{"compound": "UCr2", "space_group": "Fd-3m", "method": "optPBE-vdW", "remark": "without LO-TO splitting", "highest optical phonon frequency at Γ [1/cm]": 362}
{"compound": "monoclinic hafnium oxide", "system": "Ca_Hf–Al_Hf", "method": "HSE06", "pair binding energy (positive = bound) for Al_Hf′ + Ca_Hf′′ ⇌ (Al_Hf-Ca_Hf)′′′ [eV]": -0.02}
{"compound": "zirconium tungsten molybdate", "space_group": "P3m1", "method": "r²SCAN+rVV10", "cell volume per atom [Å³/atom]": 15.2}
{"compound": "PdSb3Se6", "space_group": "P21/m", "method": "r²SCAN+rVV10", "bare plasma frequency ωpl [eV]": 1.05, "root-mean-square Fermi velocity [×10⁵ m/s]": 2.19, "resistivity–mean free path product (ρλ) [×10⁻¹⁶ Ω m²]": 112, "smallest principal plasma frequency [eV]": 0.32, "Drude plasma energy (maximum over directions) [eV]": 1.63, "resistivity–mean free path product along the best axis [×10⁻¹⁶ Ω m²]": 49.0}
{"compound": "Ti9Re7Ni2", "space_group": "Cmmm", "system": "partner: Cu(111), face: (0 1 0)", "method": "PBEsol", "work of adhesion to Cu(111) (PBEsol) [J/m^2]": 3.79, "ratio of work of adhesion to work of cohesion for the interface with Cu(111) (DFT-PBEsol)": 1.15}
{"compound": "ZnIn2Se2S2", "space_group": "P1", "method": "r²SCAN+rVV10", "effective electron mass at 9° to the [01−1] direction [mₑ]": 0.17, "electron effective mass along a direction 11° from [100] [mₑ]": 0.18, "effective electron mass at 22° to the [111] direction [mₑ]": 0.22}
{"compound": "C14H24F4N4Ti", "space_group": "P-1", "method": "r²SCAN+rVV10", "rigidity modulus [GPa]": 6.2, "E-modulus [GPa]": 16.4, "Poisson's ratio ν": 0.32, "calculated density [g/cm³]": 1.59, "bulk modulus −V(∂P/∂V) [GPa]": 13.9, "universal anisotropy index A^U": 4.3}
{"compound": "UW2Se6", "space_group": "Cm", "method": "HSE06+D3", "calculated band gap [eV]": 0.28}
{"compound": "Ba2TiVO6", "space_group": "I41/amd", "method": "r2SCAN", "ΔEf [eV per atom]": -3.18}
{"compound": "Mg2CuZn3", "space_group": "P4332", "system": "(210) surface", "method": "r2SCAN", "surface energy σ [J/m^2]": 1.27}
{"compound": "CaCuSF", "space_group": "P4/nmm", "system": "holes", "method": "r²SCAN + spin-orbit coupling", "absolute Seebeck coefficient S(T = 900 K) at doping level N = 1e+18 cm⁻³ [uV/K]": 768, "absolute Seebeck coefficient S(T = 900 K) at doping level N = 1e+19 cm⁻³ [uV/K]": 570, "absolute Seebeck coefficient S(T = 900 K) at doping level N = 1e+20 cm⁻³ [uV/K]": 372, "absolute Seebeck coefficient S(T = 900 K) at doping level N = 1e+21 cm⁻³ [uV/K]": 175}
{"compound": "AgV2(P2O7)2", "space_group": "P-1", "method": "r²SCAN+U", "T_Curie [K]": 30, "T_ord (mean field) [K]": 45, "Curie–Weiss temperature [K]": 37, "magnon band width [meV]": 33, "spin-wave stiffness [meV Å²]": 57, "magnetic exchange stiffness (Aex) [pJ/m]": 0.27}
{"compound": "C10H8Br2F2N2Pd", "space_group": "P-1", "system": "at 0.5 GPa", "method": "rev-vdW-DF2", "remark": "doubtful", "harmonic mean of the directional hole effective masses [mₑ]": 2.882}
{"compound": "KCu3S2", "space_group": "C2/m", "method": "BLYP", "remark": "it relaxed far from the starting structure", "ΔEf [eV per atom]": -0.52}
{"compound": "Ca3MoO5", "space_group": "P63/mmc", "method": "r2SCAN", "remark": "the magnetic order is undecided", "maximum local magnetic moment [μB]": 0.92, "magnetisation μ0M [T]": 0.00, "energy by which FM order is favored over the best competing order [meV per magnetic atom]": -2}
{"compound": "Ba3GaO", "space_group": "Pm-3m", "method": "r²SCAN+rVV10", "hyperbolic bandwidth [eV]": 0.00, "C*": 3, "perceptual lightness L*": 68.1, "CIELAB a*": 1, "colour coordinate b*": 3, "lowest principal plasma energy [eV]": 2.91}
{"compound": "Na3ReO5", "space_group": "P3121", "method": "r2SCAN", "remark": "signs depend on the cell's orientation", "electro-optic tensor element r41 [pm/V]": 1.20, "electro-optic tensor element r11 [pm/V]": 0.06}
{"compound": "monoclinic LaTaO4", "space_group": "P21/c", "system": "Ta vacancy", "method": "r²SCAN with HSE06 band edges", "remark": "further charges may be stable", "number of unpaired electrons in the 0 charge state": 1, "number of unpaired electrons in the -1 charge state": 0.00, "number of unpaired electrons in the -3 charge state": 0.00, "number of unpaired electrons in the -5 charge state": 0.00}
{"compound": "alpha-PtO2", "space_group": "P-3m1", "method": "r²SCAN+rVV10", "ΔEf [eV per atom]": -0.60, "lab value": "PtO2 (phase not stated): formation enthalpy -133.3 kJ/mol"}
{"compound": "In4AlP2Sb3", "space_group": "R3m", "method": "HISS", "calculated Eg (direct) [eV]": 0.393, "harmonic mean of the directional hole effective masses [mₑ]": 0.149}
{"compound": "Co2O(PO4)", "space_group": "C2/c", "method": "r²SCAN+U", "rigidity modulus [GPa]": 52.5, "E-modulus [GPa]": 142, "Poisson's ratio ν": 0.35, "calculated density [g/cm³]": 4.40, "bulk modulus −V(∂P/∂V) [GPa]": 155, "universal anisotropy index A^U": 1.3}
{"compound": "Li12Pa3WSe16", "space_group": "P1", "method": "r2SCAN", "remark": "the magnetic order is undecided", "maximum local magnetic moment [μB]": 0.54, "magnetisation μ0M [T]": 0.02, "energy by which FM order is favored over the best competing order [meV per magnetic atom]": 0.0}
{"compound": "disilicon dinitride oxide", "space_group": "Cmc21", "system": "Co_i diffusion, orthorhombic, charge state +1, unpaired electrons: 2", "method": "r2SCAN", "energy barrier for migration along [0 0 1] [eV]": 0.29, "activation barrier for migration along the (1 0 0) plane (upper bound) [eV]": 2.96}
{"compound": "PtAgZn4", "space_group": "C2/m", "method": "r2SCAN", "remark": "metallic, and in good metals electrons carry most of the heat", "bulk-to-shear modulus ratio": 3.50, "speed of sound (longitudinal) [km s⁻¹]": 4.01, "sound velocity vT (shear mode) [km s⁻¹]": 1.83, "average sound velocity [km s⁻¹]": 2.06, "θ_Debye [K]": 251, "minimum lattice thermal conductivity [W/m-K]": 0.72}